Simulation summary

At the r2SCAN+U level, BaNiPuO6 [No. 15] shows an energy above the hull (EAH) of 136 meV atom⁻¹ and a volumetric mass density of 6.40 g/cc. According to r2SCAN+rVV10, Pb5Ga2Cl12 [C2/m] has an energy above the hull (EAH) of 111 meV atom⁻¹, a cohesive energy Ec of 3.21 eV/atom, a volumetric mass density of 5.01 g/cc and a ΔEf with SOC of -1.160 eV/atom. According to r2SCAN+U, Li2SrNpCl8 [No. 10] has an energy above the hull (EAH) of 47 meV atom⁻¹ and a volumetric mass density of 3.15 g/cc. According to r2SCAN+U, FrMnAlF6 [No. 74] has an energy above the hull (EAH) of 0.0 meV atom⁻¹, a volumetric mass density of 5.01 g/cc and a ΔEf with SOC of -3.448 eV/atom.